Calculated properties

| Compound | Symmetry | Theory | Result |
|---|---|---|---|
| TlBi7V8O32 | P2 | DFT (r2SCAN) | unit cell volume (48 atoms) 631.7 Å³; volume per atom 13.16 Å³ |
| SrSiN<sub>2</sub> | P2<sub>1</sub>/c, no. 14 | DFT (PBE) | unit cell volume 227.9 Å³; number of formula units Z 4 |